First-principles data

Compound  Symmetry  Theory  Colour CIELAB (L*)  Colour CIELAB (a*)  Colour CIELAB (b*)  Colour CIELAB (C*)
VCr2Ir3  Cmmm, orthorhombic  r²SCAN  84  0.00  0.00  0.00
YCuZn4  Pmma, orthorhombic  r²SCAN  80  2  -1  2